First-principles data

Zr4AgCu [P4/mmm] by r2SCAN => conventional cell volume 121.8 Å³, number of atoms in the cell 6
TiSiSe [P4/nmm, no. 129] by r2SCAN (remark: doubtful: it relaxed to a cell whose proportions differ from the given one's by over 8%) => unit cell volume 104.6 Å³, number of atoms in the cell 6, volume per atom 17.44 Å³
CdIn2Se4 [P3m1] by HSE06+D3 => volume of the unit cell 187.3 Å³, number of atoms in the cell 7
HfBi<sub>2</sub>FeO<sub>6</sub> [P2<sub>1</sub>/c, no. 14] by PET-OMat-S (machine-learned potential) => unit cell volume 269.4 Å³, number of atoms in the cell 20, volume per atom 13.47 Å³